DFT results

La3Mg7Ga4 (C2/m); DFT (r2SCAN); interband contribution to ε_2 at 0.5 eV 66; interband contribution to ε_2 at 0.75 eV 43; interband contribution to ε_2 at 1 eV 41; interband contribution to ε_2 at 1.25 eV 36; interband contribution to ε_2 at 1.5 eV 28; interband contribution to ε_2 at 2 eV 21
Tl2SrO4 (Pnma); DFT (r2SCAN) (remark: without LO-TO splitting); maximum zone-center phonon frequency (no LO-TO splitting) 541 cm^-1
TiSi (Cmmm); DFT (PBEsol); D(E) averaged from about 0.2 eV below to about 0.2 eV above E_F 0.570 states/eV per atom; average band velocity magnitude at E_F 4.438 10⁵ m/s; Voigt–Reuss–Hill shear modulus 56.74 GPa; VRH-averaged elastic modulus E 150.5 GPa; Poisson's ratio (Voigt–Reuss–Hill average) 0.327; aggregate compressional wave velocity V_P 7.034 km s⁻¹; vs observed: TiSi (Pnma): Young's modulus = 214.84 GPa
Sr2InVO6 (Fm-3m); DFT (r2SCAN); energy above the convex hull 129 meV atom⁻¹; energy of cohesion 5.46 eV per atom; D_calc 5.75 g/cm³
amorphous 70.9In2O3-29.1SnO2 (mol%); r2SCAN+rVV10 (remark: a learned potential made the glass); glass-limit thermal conductivity at 300 K from Cahill's formula 0.89 W m⁻¹ K⁻¹; high-temperature k_min from the Cahill model 0.99 W m⁻¹ K⁻¹; longitudinal wave velocity 4.95 km s⁻¹; v_T 2.48 km s⁻¹
BaMnO(BO3) (Pnma); r2SCAN+U; formation energy per atom -2.72 eV per atom
AuAlSe2 (Ibam), Br on Se's site, in the growth that favours it most; r2SCAN+rVV10 with HSE06 band edges; defect formation energy at mid-gap 2.03 eV
Sc3AgO (Cmcm); DFT (r2SCAN); number of interstitial electrons per formula unit 0.20
SrGe2O5 (Cmce); DFT (r2SCAN); electron effective mass m* 0.32 m0
Al2VO5 (Cmcm); hybrid DFT (HSE06); computed minimum direct energy gap 2.27 eV
Y3FeGa3Ge2 (P-62m); DFT (r2SCAN); average Bader charge of Y 1.60 e; average Bader charge of Fe -0.59 e; average Bader charge of Ga -0.35 e; average Bader charge of Ge -1.58 e
RbIn4 (I4/mmm); DFT (r2SCAN); elastic stiffness C11 46.8 GPa; elastic stiffness C12 19.1 GPa; elastic stiffness C13 21.3 GPa; elastic stiffness C33 62.6 GPa; elastic stiffness C44 13.3 GPa; elastic stiffness C66 16.5 GPa